GdTi0.625Ga0.375O3 (Pnma), random alloy / r²SCAN+U / mixing energy: 4.2 meV/atom / interaction parameter: 0.090 eV per shared site / net spin moment: 1.28 μB/atom / density: 7.46 g/cm³ / volume above Vegard's law: 0.2 %
MoTe0.515S1.485 (R3m, no. 160), randomly mixed alloy / r²SCAN+rVV10 / mixing energy: 21.6 meV/atom / interaction parameter: 0.169 eV per shared site / density: 5.62 g/cm³ / volume above Vegard's law: 3.8 %
Ga0.733Mn0.267Sb (F-43m), random alloy / r²SCAN+rVV10 / mixing energy: 14.6 meV/atom / interaction parameter: 0.150 eV per shared site / net spin moment: 0.53 μB/atom / density: 5.43 g/cm³ / volume above Vegard's law: 0.0 %
Ba3Nb0.5As1.5O8 (R-3m, no. 166), randomly mixed alloy / r2SCAN / mixing energy: 2.2 meV/atom / interaction parameter: 0.077 eV per shared site / density: 5.51 g/cm³ / volume above Vegard's law: -0.1 %
B0.067In0.933N (P63mc, no. 186), randomly mixed alloy / r2SCAN / mixing energy: 85.8 meV/atom / interaction parameter: 2.756 eV per shared site / density: 6.81 g/cm³ / volume above Vegard's law: 0.9 %
AuIn0.524Al1.476 (Fm-3m, no. 225), randomly mixed alloy / r2SCAN / mixing energy: 44.3 meV/atom / interaction parameter: 0.343 eV per shared site / density: 8.44 g/cm³ / volume above Vegard's law: 0.1 %
Sc5Si2.25Sn0.75 (P63/mcm, no. 193), randomly mixed alloy / r2SCAN / mixing energy: 16.6 meV/atom / interaction parameter: 0.236 eV per shared site / density: 3.80 g/cm³ / volume above Vegard's law: 0.1 %
Cr1.5Ta0.5AlC (P63/mmc, no. 194), randomly mixed alloy / r2SCAN / mixing energy: 52.8 meV/atom / interaction parameter: 0.563 eV per shared site / density: 7.03 g/cm³ / volume above Vegard's law: 2.3 %
Co2Mn0.25Nb0.75Ga (Fm-3m), random alloy / r2SCAN / mixing energy: 2.8 meV/atom / interaction parameter: 0.060 eV per shared site / net spin moment: 0.63 μB/atom / density: 8.90 g/cm³ / volume above Vegard's law: 0.4 %
CaSe0.75Mo0.25O4 (I41/a, no. 88), randomly mixed alloy / r2SCAN / mixing energy: 0.0 meV/atom / interaction parameter: -0.001 eV per shared site / density: 4.13 g/cm³ / volume above Vegard's law: 0.1 %
Zn0.5Mg0.5Te (P63mc, no. 186), randomly mixed alloy / r²SCAN+rVV10 / mixing energy: 15.9 meV/atom / interaction parameter: 0.127 eV per shared site / density: 4.66 g/cm³ / volume above Vegard's law: 0.0 %
CdTe0.25Se0.75 (P63mc, no. 186), randomly mixed alloy / r²SCAN+rVV10 / mixing energy: 8.5 meV/atom / interaction parameter: 0.090 eV per shared site / density: 5.66 g/cm³ / volume above Vegard's law: -0.2 %
CdSi0.767Sn0.233P2 (I-42d, no. 122), randomly mixed alloy / r²SCAN+rVV10 / mixing energy: 8.8 meV/atom / interaction parameter: 0.197 eV per shared site / density: 4.23 g/cm³ / volume above Vegard's law: -0.1 %
BaZr0.619Ti0.381O3 (Pm-3m), random alloy / r2SCAN / mixing energy: 3.6 meV/atom / interaction parameter: 0.076 eV per shared site / density: 6.12 g/cm³ / volume above Vegard's law: 0.6 %
CdGeP1.5As0.5 (I-42d, no. 122), randomly mixed alloy / r²SCAN+rVV10 / mixing energy: 3.3 meV/atom / interaction parameter: 0.035 eV per shared site / density: 4.89 g/cm³ / volume above Vegard's law: -0.1 %
Ru0.267Ge0.733Te (R3m, no. 160), randomly mixed alloy / r²SCAN+rVV10 (remark: The cell didn't keep the structure that is given, since its atoms moved up to 1.8 Å from their sites and it was strained by 5%, so its values are those of a distorted form) / mixing energy: 3.4 meV/atom / interaction parameter: 0.034 eV per shared site / density: 6.87 g/cm³ / volume above Vegard's law: 0.2 %
Al0.75Fe0.25BO3 (R-3c, no. 167), randomly mixed alloy / r²SCAN+U / mixing energy: 7.9 meV/atom / interaction parameter: 0.212 eV per shared site / net spin moment: 0.00 μB/atom / density: 3.77 g/cm³ / volume above Vegard's law: 0.2 %
Ge0.875Fe0.125Se2 (I-42d), random alloy / r²SCAN+rVV10 / mixing energy: 16.9 meV/atom / interaction parameter: 0.464 eV per shared site / net spin moment: 0.00 μB/atom / density: 4.78 g/cm³ / volume above Vegard's law: 0.2 %
Cu2.25Fe0.75Sn (P63/mmc, no. 194), randomly mixed alloy / r2SCAN / mixing energy: 65.5 meV/atom / interaction parameter: 0.466 eV per shared site / net spin moment: 0.52 μB/atom / density: 8.90 g/cm³ / volume above Vegard's law: 0.7 %
Zn0.75Cd0.25GeP2 (I-42d, no. 122), randomly mixed alloy / r2SCAN / mixing energy: 9.1 meV/atom / interaction parameter: 0.194 eV per shared site / density: 4.28 g/cm³ / volume above Vegard's law: 0.1 %
Co2MnSi0.5Sn0.5 (Fm-3m, no. 225), randomly mixed alloy / r2SCAN / mixing energy: 28.6 meV/atom / interaction parameter: 0.458 eV per shared site / net spin moment: 1.26 μB/atom / density: 8.51 g/cm³ / volume above Vegard's law: 0.2 %
Mg0.75Ni1.25GeO4 (Fd-3m, no. 227), randomly mixed alloy / r²SCAN+U / mixing energy: -6.0 meV/atom / interaction parameter: -0.089 eV per shared site / density: 5.42 g/cm³ / volume above Vegard's law: -0.1 %
Nb0.75V2.25B4 (Immm), random alloy / r2SCAN / mixing energy: 42.3 meV/atom / interaction parameter: 0.527 eV per shared site / density: 6.00 g/cm³ / volume above Vegard's law: 0.9 %
YNiBi0.743Sb0.257 (F-43m, no. 216), randomly mixed alloy / r2SCAN / mixing energy: 0.8 meV/atom / interaction parameter: 0.013 eV per shared site / density: 8.39 g/cm³ / volume above Vegard's law: 0.0 %
Pb0.255Mg0.745S (Fm-3m), random alloy / r²SCAN+rVV10 / mixing energy: 83.5 meV/atom / interaction parameter: 0.881 eV per shared site / density: 4.30 g/cm³ / volume above Vegard's law: 2.0 %
In2.167Sc3.833WO12 (R-3, no. 148), randomly mixed alloy / r2SCAN / mixing energy: 14.6 meV/atom / interaction parameter: 0.200 eV per shared site / density: 5.95 g/cm³ / volume above Vegard's law: 0.2 %
Ba0.524Sr0.476TiO3 (Pm-3m, no. 221), randomly mixed alloy / r2SCAN (remark: The cell didn't keep the structure that is given, since the atoms of one kind of site moved 0.11 Å together, so its values are those of a distorted form) / mixing energy: 0.6 meV/atom / interaction parameter: 0.011 eV per shared site / density: 5.57 g/cm³ / volume above Vegard's law: 1.2 %
Ga0.108Al0.892P (F-43m, no. 216), randomly mixed alloy / r2SCAN / mixing energy: 1.1 meV/atom / interaction parameter: 0.023 eV per shared site / density: 2.53 g/cm³ / volume above Vegard's law: 0.0 %
GdGa0.125V0.875O3 (Pnma, no. 62), randomly mixed alloy / r²SCAN+U / mixing energy: 0.6 meV/atom / interaction parameter: 0.026 eV per shared site / net spin moment: 1.05 μB/atom / density: 7.48 g/cm³ / volume above Vegard's law: -0.2 %